Simulation summary

When Au4GeIn in C2/m is calculated with DFT (r2SCAN), the per-atom electron population of the occupied Au(5d) states is 9.7, the centroid of the occupied Au 5d PDOS (EF = 0) is -4.59 eV, the per-atom electron population of the occupied In(5s) states is 1.5, the centroid of the occupied In 5s PDOS (EF = 0) is -5.26 eV, the per-atom electron population of the occupied In(5p) states is 2.0 and the centroid of the occupied In 5p PDOS (EF = 0) is -3.63 eV.